r2SCAN gives C40 VSi2 (P6_222) a unit-cell volume of 112.4 Å³ and a number of atoms in the cell of 9.